{"formula": "hexagonal LaAgCuZn3", "sg": "P-6m2", "xc": "PET-MAD-S 1.6 (machine-learned potential)", "unit-cell volume [Å³]": 106.7, "number of atoms in the cell": 6}
{"formula": "Al", "sg": "Im-3m", "xc": "r²SCAN", "unit-cell volume [Å³]": 32.23, "number of atoms in the cell": 2}